Simulation summary

formula, symmetry, case, functional, result
half-Heusler VCoSb, -, (110) surface, r2SCAN+rVV10, WF 4.49 eV
Nb2Ni3Ga, P63/mmc, -, r2SCAN meta-GGA, total magnetic moment per atom 0.43 μB/atom